DFT results

barium titanium oxide (BaTiO3) (space group Amm2, orthorhombic), C on the O site (C(O)), 4e Wyckoff site, (x, y, z) = (0.5, 0.24, 0.27); r2SCAN with HSE06 band edges (remark: By its imaginary polar vibration the perfect crystal would distort at 0 K, and these numbers are for the undistorted form); photoluminescence linewidth at 300 K for recombination of a valence-band hole with the defect in charge state -2 0.58 eV
LaGa0.5Y0.5O3/LaAl0.25Sc0.75O3 on LaGa0.5Y0.5O3(001); a dielectric-dependent hybrid + spin-orbit coupling; valence band discontinuity ΔE_v (positive if higher in LaGa0.5Y0.5O3) -0.068 eV; theoretical energy gap of LaGa0.5Y0.5O3 6.672 eV; theoretical energy gap of LaAl0.25Sc0.75O3 6.212 eV
Cs6OTe2 (space group Fm-3m, cubic); r2SCAN+rVV10; energy above the convex hull 0.0 meV/atom; atomisation energy per atom 2.70 eV atom⁻¹; density 4.79 g/cm^3; formation energy with SOC -1.302 eV atom⁻¹
USr3N4 (space group P2/c, monoclinic); r2SCAN + spin-orbit coupling; band gap E_g including spin-orbit coupling (r2SCAN) 1.24 eV
In4Ni4Sr3 (space group I-43m, cubic); DFT (r2SCAN); bulk modulus K 66 GPa
Al7Cu4Y3 (space group C2/m, monoclinic); DFT (r2SCAN); reflectance dip wavelength 440 nm; dip reflectivity R_dip 48 %
Ir2TiSr6O12 (space group C2/m, monoclinic); DFT (r2SCAN); density 6.62 g/cm^3
Ca2Al2SiO7 (space group P-421m); hybrid DFT (HSE06); electronic contribution to the dielectric constant 2.77; index of refraction (n) 1.66; double refraction 0.023; below-bandgap Fresnel reflectance 0.062; electronic polarizability 13.1 Å³ per formula unit; vs experimental value: refractive index = 1.669 (gehlenite, at 589 nm), size of the birefringence = 0.011 (gehlenite)
Ga2Ir2CoFeHf2 (space group P-4m2, tetragonal); DFT (r2SCAN); rigidity modulus 71.8 GPa; tensile modulus 186 GPa; Poisson's coefficient ν 0.30; density 13.9 g/cm^3; K 154 GPa; universal anisotropy 1.1
Cd2GeAs4 (space group Pnma, orthorhombic), calculated at 300 K; DFT (r2SCAN); phonon thermal conductivity along the a axis 2.4 W m⁻¹ K⁻¹; lattice thermal conductivity along the b axis 3.7 W m⁻¹ K⁻¹; lattice thermal conductivity along the c axis 3.0 W m⁻¹ K⁻¹
ordered Cs0.5Na0.5ZnP (space group P-3m1, trigonal); DFT (r2SCAN); Zn–P nearest-neighbor distance 2.34 Å; Na–Zn nearest-neighbor distance 3.13 Å; Cs–P nearest-neighbor distance 3.73 Å
Au2Ho (space group I4/mmm, tetragonal), (101) face, Au termination above Ho; DFT (r2SCAN); E_surf 1.46 J/m²
Sn3InMg4Ba2 (space group P-4m2, tetragonal); DFT (r2SCAN); formation energy -0.55 eV atom⁻¹
CuAu-I ordered In0.5Ga0.5As (space group P-4m2, tetragonal), +2% [001] uniaxial strain; PET-OMat-S+D3(BJ) (machine-learned potential); volume per atom 25.9 Å³/atom
Cu3PtPd (space group C2/m, monoclinic); DFT (r2SCAN); L* (CIELAB colour) 84; CIELAB a* 0.00; b* value 5; CIE 1976 a,b chroma 5
SbTeSe (space group C2/m, monoclinic); r2SCAN+rVV10; vibrational contribution to the free energy at 50 K 18 meV/atom; vibrational contribution to the free energy at 100 K 10 meV/atom; vibrational contribution to the free energy at 200 K -21 meV/atom; vibrational contribution to the free energy at 298 K -63 meV/atom; vibrational contribution to the free energy at 600 K -238 meV/atom; vibrational contribution to the free energy at 1000 K -529 meV/atom
Cd3PbSe2S2 (space group C2, monoclinic), +3% [001]/[010] shear strain; DFT (PBEsol); ε_s 11.7
Al4ZnCa3O10 (space group Pca2_1, orthorhombic); r2SCAN shifted to the HSE06 gap; RI at 589 nm (along a) 1.69; refractive index n along [010] at λ = 589 nm 1.70; refractive index n_c at 589 nm 1.69
ordered Ba0.5Sr0.5Ga0.5Al0.5 (space group Amm2, orthorhombic); DFT (r2SCAN) (remark: metallic, and in good metals electrons carry most of the heat); bulk-to-shear modulus ratio 2.00; longitudinal elastic wave velocity (v_l) 3.29 km s⁻¹; v_t 1.80 km s⁻¹; mean sound speed 2.01 km s⁻¹; Debye temperature θ_D 183 K; κ_min 0.36 W m⁻¹ K⁻¹
SnMn2YSi (space group I4mm, tetragonal), -1% [110] uniaxial strain; DFT (r2SCAN); net magnetization 0.00 μB/atom
Rb3SrMg2Cl9 (space group P-3m1); r2SCAN+rVV10; volume per atom 27.7 Å³/atom
In4Rh3 (space group R-3m, rhombohedral); DFT (r2SCAN); bulk modulus K 138 GPa
Ag5SeO6 (space group C2/m, monoclinic); DFT (r2SCAN); C_abs/V of a small sphere in water (400–700 nm) 12 μm²/μm³; C_abs/V of a small sphere in water (700–1350 nm) 12 μm²/μm³
GaCuPt2Sr (space group I-4m2, tetragonal), (100) face, slab thickness = 4.2 Å; hybrid DFT (HSE06); DOS within ~0.2 eV of E_F 0.311 states/eV per atom